At the r2SCAN+rVV10 level, SbTe (No. 44) shows a closest atomic contact between neighboring layers of 3.96 Å.
According to r2SCAN+U+rVV10, Tl2Co3F8 (No. 12) has a closest atomic contact between neighboring layers of 2.92 Å.